DFT results

Formula & Space group & Method & Result \\
\hline
rhombohedral Ag$_{5}$Sb & R32 & GGA-PBEsol & cell volume V (hexagonal axes, Z = 3) 322.1 Å³ \\
trigonal HgSi$_{32}$C$_{32}$ & P$\bar{3}$m1 & r²SCAN & cell volume V (Z = 1) 687.1 Å³; volume per atom 10.57 Å³ \\
trigonal Nb$_{2}$VS$_{3}$Se$_{3}$ & P3m1 & r²SCAN+D3(BJ) & cell volume V (9 atoms) 180.1 Å³; volume per atom 20.01 Å³ \\
PbIn2O4 & Ama2 & GGA-PBEsol & cell volume V (Z = 4) 506.3 Å³; volume per atom 18.08 Å³ \\
rhombohedral Nb$_{2}$KCsO$_{6}$ & R3m & MACE-MPA-0 (machine-learned potential) & cell volume V (hexagonal axes) 443.4 Å³; number of formula units Z 3 \\
rhombohedral ordered CdS$_{0.2}$Se$_{0.8}$ & R3m & GGA-PBE & cell volume V (hexagonal axes, 30 atoms) 871.4 Å³; volume per atom 29.05 Å³ \\
ilmenite-type MgGeO$_{3}$ & R$\bar{3}$ & GGA-PBEsol & cell volume V (hexagonal axes, Z = 6) 293.7 Å³ \\
orthorhombic MnCrO$_{4}$ & Cmmm & GGA-PBE & cell volume V 114.0 Å³; number of atoms in the cell 12 \\
triclinic Sn$_{2}$GeSiO$_{8}$ & P1 & GGA-PBEsol & cell volume V 247.7 Å³; number of formula units Z 2 \\
ZrRh6Ge4 & P-6m2 & r²SCAN & cell volume V (Z = 1) 165.6 Å³ \\
rhombohedral RhF$_{3}$ & R$\bar{3}$c & RPBE & cell volume V (hexagonal axes, 24 atoms) 306.0 Å³ \\
orthorhombic Rb$_{2}$AsPSe$_{6}$ & Imm2 & MS2 & cell volume V 652.5 Å³; number of formula units Z 2; volume per atom 32.62 Å³ \\
rhombohedral ZrS$_{2}$ & R$\bar{3}$m & optB88-vdW & cell volume V (hexagonal axes) 210.5 Å³; number of atoms in the cell 9 \\
rock-salt NaF & - & RPBE & cell volume V (Z = 4) 112.5 Å³ \\
rutile-type ZrO$_{2}$ & P4$_{2}$/mnm & WC & cell volume V (6 atoms) 76.65 Å³ \\
trigonal Cr$_{3}$Hf$_{3}$CN$_{5}$ & P3m1 & GGA-PBE & cell volume V 125.3 Å³; number of atoms in the cell 12 \\
orthorhombic NiMg$_{2}$B$_{6}$ & Pbam & r²SCAN & cell volume V (36 atoms) 319.0 Å³; volume per atom 8.860 Å³ \\
LiBC & P-6m2 & GGA-PBEsol & cell volume V 22.79 Å³; number of formula units Z 1; volume per atom 7.597 Å³ \\
tetragonal ZnRu$_{2}$V & P4/mmm & PET-MAD-S 1.6 (machine-learned potential) & cell volume V (4 atoms) 53.27 Å³ \\
tetragonal TaLuO$_{4}$ & I4$_{1}$/amd & N12 & cell volume V 334.3 Å³; number of formula units Z 4; volume per atom 13.93 Å³ \\
tetragonal Pb$_{2}$MgCaP$_{4}$ & I$\bar{4}$ & PET-MAD-S 1.6+D3(BJ) (machine-learned potential) & cell volume V 452.4 Å³; number of atoms in the cell 16; volume per atom 28.27 Å³ \\
triclinic C$_{11}$H$_{10}$BF$_{2}$IN$_{2}$ & P$\bar{1}$ & r²SCAN+rVV10 & cell volume V 556.2 Å³; number of atoms in the cell 54 \\
tetragonal InCu$_{2}$Pd$_{5}$Ca$_{2}$ & P4/mbm & r²SCAN & cell volume V (20 atoms) 344.8 Å³ \\
Sn2Ge2SeSTe2 & Pm & PET-OMat-S (machine-learned potential) & cell volume V (8 atoms) 223.2 Å³ \\